We ran dielectric-dependent PBE0 on amorphous LuYO3 on 4H-SiC (remark: a learned potential made the glass) and found that its calculated Eg of the dielectric is 5.662 eV.
When a GeZnO3/4H-SiC stack is calculated with dielectric-dependent PBE0 (remark: a learned potential made the glass), the calculated Eg of the dielectric is 4.816 eV.
When an Al0.5Zr0.5O1.07N0.46/GaN stack is calculated with dielectric-dependent PBE0 (remark: a learned potential made the glass), the calculated Eg of the dielectric is 4.397 eV.
When a Ga0.8Ti0.2O1.16N0.29/SiGe3 stack is calculated with dielectric-dependent PBE0 (remark: a learned potential made the glass; this method failed its lab check), the calculated Eg of the dielectric is 4.289 eV.
When amorphous Y1O1.29N0.14 on 4H-SiC is calculated with dielectric-dependent PBE0 (remark: a learned potential made the glass), the calculated Eg of the dielectric is 4.306 eV.
We ran dielectric-dependent PBE0 on amorphous TaYO4 on Si (remark: a learned potential made the glass; this method failed its lab check) and found that its calculated Eg of the dielectric is 5.928 eV.
When amorphous Hf1O1.71N0.19 on monolayer WS2 is calculated with dielectric-dependent PBE0 (remark: a learned potential made the glass; this method failed its lab check), the calculated Eg of the dielectric is 5.295 eV.